Compound, Space group, Theory, Unit-cell volume (20 atoms) [Å³], Volume per atom [Å³]
tetragonal Ba2CdTeS6, #87, LDA, 507.1, 25.36